Calculated properties

We ran r²SCAN+rVV10 on ordered Hg0.5Zn0.5Cl2 in I-4 and found that its magnetic moment per atom is 0.00 μB/atom. When CaLaV2O6 in P-1 is calculated with r²SCAN+U, the magnetic moment per atom is 0.00 μB/atom. When L10 PtCd is calculated with r2SCAN meta-GGA, the magnetic moment per atom is 0.00 μB/atom. We ran r2SCAN meta-GGA on TiAgPt2 in P-6m2 (on the lattice of TiAgAl2) and found that its magnetic moment per atom is 0.21 μB/atom.